formula  symmetry  method  result
Ge4 Hf1 Ni6  P-6m2, No. 187  r2SCAN meta-GGA  N(EF) with SOC 0.63 per eV per atom
Al1 Mn1 Te4  P2/m, No. 10  r²SCAN+rVV10  N(EF) with SOC 0.39 per eV per atom
Ag1 Au1 Cu4  F-43m, No. 216  r2SCAN meta-GGA  N(EF) with SOC 0.30 per eV per atom
Fe2 V1 W1  P4/mmm, No. 123  r2SCAN meta-GGA  N(EF) with SOC 0.82 per eV per atom; atomisation energy per atom including spin-orbit effects 5.26 eV/atom